| compound | space group | theory | result |
|---|---|---|---|
| Ni3InSn2 | P6/mmm, #191 | SevenNet-l3i5 (machine-learned potential) | cell volume (6 atoms) 105.4 Å³; volume per atom 17.56 Å³ |
| K2MoS3 | P321 | DFT-r2SCAN | cell volume (Z = 3) 492.3 Å³ |
| IrCo3Ni2 | P-3m1, #164 | PET-OMat-S (machine-learned potential) | cell volume (Z = 1) 70.48 Å³; volume per atom 11.75 Å³ |
| ThNbAsH | P4/nmm, #129 | DFT-PBEsol | cell volume 137.0 Å³; number of formula units Z 2; volume per atom 17.12 Å³ |
| Al2TeSe | P-6m2 | optPBE-vdW | cell volume (8 atoms) 234.7 Å³ |
| Bi3Te4 | R-3m, #166 | rev-vdW-DF2 | cell volume (hexagonal axes) 753.0 Å³; number of atoms in the cell 21; volume per atom 35.86 Å³ |
| Mg2ZrRh4In | P4/mmm, #123 | PET-OMat-S (machine-learned potential) | cell volume 129.7 Å³; number of formula units Z 1 |
| Ba3MgRu2O9 | P-3m1, #164 | DFT-r2SCAN | cell volume (Z = 1) 195.9 Å³ |
| Mg3SiS | Imma | MACE-MPA-0 (machine-learned potential) | cell volume (Z = 4) 439.3 Å³ |
| ordered Hf0.5Zr0.5O2 | I4_1/a, #88 | SevenNet-0+D3(BJ) (machine-learned potential) | cell volume (24 atoms) 270.2 Å³; volume per atom 11.26 Å³ |
| NaAlTi3O8 | Cm | DFT-HSE06 | cell volume 277.2 Å³; number of formula units Z 2; volume per atom 10.66 Å³ |
| B3NO6 | P1 | DFT-r2SCAN | cell volume (Z = 2) 270.6 Å³ |
| Fe5B12N12Se5 | P-1, #2 | DFT-r2SCAN | cell volume (Z = 2) 912.6 Å³; volume per atom 13.42 Å³ |
| PbZnSe2 | Cm, #8 | r²SCAN+SOC | cell volume 463.4 Å³; number of formula units Z 4 |
| CdCl2 (cadmium dichloride) | R-3m, #166 | rev-vdW-DF2 | cell volume (hexagonal axes) 227.1 Å³; number of atoms in the cell 9; volume per atom 25.23 Å³ |
| HfSiC2 | P-4m2, #115 | PET-MAD-S 1.6 (machine-learned potential) | cell volume 51.40 Å³; number of atoms in the cell 4 |
| Mo3ReS6Te2 | Cm | r²SCAN+D3(BJ) | cell volume 475.8 Å³; number of formula units Z 2 |
| SiGeO4 | Cmmm, #65 | DFT-PBE | cell volume 106.3 Å³; number of formula units Z 2 |
| HgMnCl6 | C2/m, #12 | r²SCAN+rVV10 | cell volume (Z = 2) 378.5 Å³; volume per atom 23.65 Å³ |
| HfZrS | P-3m1, #164 | DFT-r2SCAN | cell volume (6 atoms) 119.4 Å³ |
| CsCrCl3 (cesium trichlorochromate(II)) | I4/mcm, #140 | DFT-r2SCAN | cell volume 517.0 Å³; number of atoms in the cell 20; volume per atom 25.85 Å³ |
| Zr4NbN4 | I4/m, #87 | r²SCAN+SOC | cell volume (Z = 2) 234.1 Å³; volume per atom 13.01 Å³ |
| UCo2 | Fd-3m, #227 | DFT-PBEsol | cell volume (Z = 8) 316.5 Å³ |
| Zn17Ti15N32 | P1, #1 | DFT-r2SCAN | cell volume (64 atoms) 765.4 Å³ |